Calculated properties

Ti<sub>3</sub>Ge<sub>2</sub>N<sub>2</sub> (P-3m1) / DFT-r2SCAN / magnetic moment 0.00 μB per formula unit
cubic Ba<sub>2</sub>YTaO<sub>6</sub> / DFT-r2SCAN / net magnetic moment per formula unit 0.00 μB
V<sub>2</sub>RuB<sub>2</sub> (Pmmn) / DFT-PBEsol / net magnetic moment 0.00 μB/formula unit
Ba<sub>2</sub>TaRuO<sub>6</sub> (P4/mmm) / optB88-vdW (remark: another spin order may be lower) / total magnetic moment 0.79 μB/formula unit
B2 LuPd / revPBE+D3 / net moment 0.00 μB/formula unit
MgMnSeTe (Pmm2) / PBEsol+U (remark: not the ground state) / total spin moment 5.0 μB per formula unit
Heusler VNi<sub>2</sub>Sn / DFT-PBEsol (remark: other calculations of this phase find no net moment) / net moment per formula unit 0.59 μB
Y<sub>2</sub>AuSe (Cmcm) / DFT-r2SCAN / total magnetic moment 0.00 μB/formula unit